DFT results

- α-MgCl₂ (space group #166): PET-OMAD-S+D3(BJ) (machine-learned potential) conventional cell volume (hexagonal axes, 9 atoms) 188.8 Å³
- tetragonal CaAg₂GeTe₄ (space group #121): r2SCAN meta-GGA conventional cell volume (16 atoms) 541.9 Å³
- orthorhombic Re₂FeCu (space group #25): MACE-MPA-0 (machine-learned potential) conventional cell volume (4 atoms) 53.43 Å³
- tetragonal LiMnAs (space group #129): HSE06 hybrid DFT conventional cell volume (Z = 2) 112.5 Å³
- SrRu2SiP (space group I4mm): DFT (PBEsol) conventional cell volume 173.0 Å³, number of atoms in the cell 10
- Cd5TeS4 (space group I-4m2): r²SCAN+rVV10 conventional cell volume (20 atoms) 535.0 Å³, volume per atom 26.75 Å³
- tetragonal Sc₄IrCu₃ (space group #123): HSE06 hybrid DFT conventional cell volume 137.2 Å³, number of formula units Z 1
- hexagonal LaRh₆GeSb₃ (space group #187): r2SCAN meta-GGA conventional cell volume (Z = 1) 194.9 Å³, volume per atom 17.72 Å³
- 2H-SnS₂ (space group #164): r²SCAN+rVV10 conventional cell volume (3 atoms) 69.24 Å³, volume per atom 23.08 Å³
- C13H13Br3O3 (space group P-1): r²SCAN+rVV10 conventional cell volume 693.1 Å³, number of atoms in the cell 64
- orthorhombic PdSe₂: rev-vdW-DF2 conventional cell volume (Z = 4) 246.1 Å³
- cubic Cd₄Au₄InSn₃ (space group #215): MS-PBEl conventional cell volume 278.4 Å³, number of atoms in the cell 12
- tetragonal PbSiC₂ (space group #115): r2SCAN meta-GGA conventional cell volume (4 atoms) 55.28 Å³
- monoclinic BiTaSe₄ (space group #8): PET-OMat-S (machine-learned potential) conventional cell volume (12 atoms) 357.5 Å³, volume per atom 29.79 Å³
- orthorhombic Nb₂BC (space group #63): r2SCAN meta-GGA conventional cell volume (Z = 4) 184.2 Å³, volume per atom 11.51 Å³
- trigonal Ca₂IrZn₆ (space group #164): r2SCAN meta-GGA conventional cell volume (9 atoms) 159.7 Å³
- SrCaZrVO6 (space group F-43m): r2SCAN meta-GGA conventional cell volume 500.8 Å³, number of atoms in the cell 40
- tetragonal MnPd₄Cu₄ (space group #139): DFT (PBEsol) conventional cell volume (18 atoms) 234.8 Å³
- Sr3Zr2O7 (space group I4/mmm): r2SCAN meta-GGA conventional cell volume (Z = 2) 358.8 Å³
- tetragonal Ag₄SO₅ (space group #87): SG4 conventional cell volume (Z = 2) 231.9 Å³
- monoclinic Zr₂Ti₄Ga₃N₃ (space group #15): r2SCAN meta-GGA conventional cell volume (Z = 4) 655.2 Å³, volume per atom 13.65 Å³
- α-Sn: WC conventional cell volume 277.6 Å³, number of atoms in the cell 8
- brucite MgH₂O₂: rev-vdW-DF2 conventional cell volume 40.10 Å³, number of formula units Z 1, volume per atom 8.019 Å³
- CrB (space group Cmcm): B3LYP conventional cell volume (8 atoms) 68.24 Å³
- monoclinic MgCd₃Zn₆S₁₀ (space group #6): DFT (PBEsol) conventional cell volume 423.0 Å³, number of formula units Z 1, volume per atom 21.15 Å³
- orthorhombic LaFe₂PN (space group #63): SevenNet-l3i5 (machine-learned potential) conventional cell volume 275.5 Å³, number of formula units Z 4, volume per atom 13.77 Å³
- HfTiSi2 (space group Pmmm): DFT (PBE) conventional cell volume 64.49 Å³, number of formula units Z 1
- orthorhombic NiAg₂Al₅ (space group #25): MACE-MPA-0 (machine-learned potential) conventional cell volume (Z = 1) 124.6 Å³
- B2 LuAu: PBE+D3(BJ) conventional cell volume 42.58 Å³, number of formula units Z 1, volume per atom 21.29 Å³
- TaNbW3 (space group I4mm): DFT (PBE) conventional cell volume (10 atoms) 168.4 Å³
- rhombohedral Sn₂PbSi (space group #160): DFT (PBEsol) conventional cell volume (hexagonal axes, 12 atoms) 387.7 Å³
- hexagonal Y₂AgAuTe (space group #187): TM conventional cell volume 129.6 Å³, number of atoms in the cell 5, volume per atom 25.91 Å³